First-principles data

ScCrGe (Pnma, No. 62) was studied in PBE, where its total spin moment per formula unit equals 0.00 μB.

Bi2Ti2O7 (P31) was studied in r2SCANh, where its total magnetic moment equals 0.00 μB per formula unit.

Cd3Ni2Mn3O8 (C222, No. 21) was studied in r2SCAN+U (remark: the magnetic order is undecided), where its magnetic moment equals 5.00 μB per formula unit.

ScTa2Ru3 (P4/mmm, No. 123) was studied in r2SCAN, where its total magnetic moment equals 0.28 μB/formula unit.

rubidium copper trichloride (RbCuCl3) (Pbcn, No. 60) was studied in r2SCAN+rVV10, where its total spin moment equals 0.00 μB per formula unit.

Zr3Si2AsS3 (Pmmn, No. 59) was studied in r2SCAN, where its magnetic moment equals 0.00 μB/formula unit.

Within r2SCAN+rVV10, soda ash (Na2CO3) (P6_3/mmc, No. 194) is found to have a total spin moment of 0.00 μB per formula unit.

In2HfCl6 (Fm-3m, No. 225) was studied in r2SCAN+rVV10, where its total magnetic moment equals 0.00 μB per formula unit.

Sc3As2S (Immm, No. 71) was studied in PBEsol, where its total magnetic moment equals 0.00 μB/formula unit.

K4NiPd3O8 (C2/m, No. 12) was studied in r2SCAN+U, where its total magnetic moment equals 0.00 μB per formula unit.

Within SOGGA, Ce4Cu4O4TeS3 (I4mm, No. 107) (remark: another spin order may be lower) is found to have a total magnetic moment of 3.93 μB per formula unit.

BiInS3 (Pnma, No. 62) was studied in r2SCAN+rVV10, where its magnetic moment equals 0.00 μB/formula unit.

Within r2SCAN, Li2BaSiS4 (I-42m, No. 121) is found to have a magnetic moment per formula unit of 0.00 μB.

CsScTe2 (R-3m) was studied in HSE06, where its magnetic moment equals 0.00 μB/formula unit.

Within r2SCAN+rVV10, YScTe (P4/nmm) is found to have a total magnetic moment of 0.00 μB per formula unit.

magnesium telluromolybdate (MgMoTeO6) (P2_12_12, No. 18) was studied in r2SCAN+rVV10, where its net moment equals 0.00 μB/formula unit.